Computed values

BaSrZn2Si2 [P-3m1]
functional: DFT-PBEsol
unit cell volume: 146.7 Å³
number of formula units Z: 1

alpha-SnS
functional: r2SCAN+rVV10
unit cell volume (8 atoms): 195.7 Å³
volume per atom: 24.46 Å³

scandium indium oxide (ScInO₃) [Cm, #8]
functional: DFT-PBEsol
unit cell volume (Z = 4): 251.4 Å³
volume per atom: 12.57 Å³

In2Ga2BN5 [I-4m2]
functional: DFT-PBEsol
unit cell volume (20 atoms): 230.9 Å³

Fe₂GeS₂Se [Pc, #7]
functional: MACE-MPA-0 (machine-learned potential)
unit cell volume: 175.0 Å³
number of formula units Z: 2

potassium copper oxide (KCu₃O₄) [Cmmm, #65]
functional: DFT-r2SCAN
unit cell volume (Z = 2): 233.4 Å³
volume per atom: 14.59 Å³

cesium vanadium oxide (CsV₃O₆) [P2₁/m, #11]
functional: DFT-r2SCAN
unit cell volume: 315.8 Å³
number of atoms in the cell: 20

GaAlIn₂ScN₅ [Cm, #8]
functional: DFT-HSE06
unit cell volume: 265.0 Å³
number of formula units Z: 2
volume per atom: 13.25 Å³

Hg3Zn3Se4S2 [Fdd2]
functional: r2SCAN+rVV10
unit cell volume (Z = 8): 2333 Å³

Mg-Ti-Zn-Ga compound MgTiZnGa [Pmmm, #47]
functional: DFT-r2SCAN
unit cell volume (Z = 1): 64.28 Å³

Nd₁₀OSe₁₄ [I4₁/acd, #142]
functional: revPBE+D3
unit cell volume: 4934 Å³
number of formula units Z: 8

Zn₂AgCu₃Ge₂Se₈ [C2, #5]
functional: DFT-r2SCAN
unit cell volume: 720.7 Å³
number of formula units Z: 2

zinc beryllium sulfide (Zn₃BeS₄) [R3m, #160]
functional: r2SCAN+rVV10
unit cell volume (hexagonal axes, 24 atoms): 434.9 Å³

ytterbium tin germanide (Yb₂SnGe₂) [P4/mbm, #127]
functional: DFT-r2SCAN
unit cell volume (Z = 2): 231.8 Å³

Hf₃SSe₅ [P31m, #157]
functional: HSE06+D3
unit cell volume: 225.8 Å³
number of formula units Z: 1

lead tungsten oxide (PbWO₃) [Pm3̄m, #221]
functional: PET-MAD-S 1.6 (machine-learned potential)
unit cell volume: 64.03 Å³
number of formula units Z: 1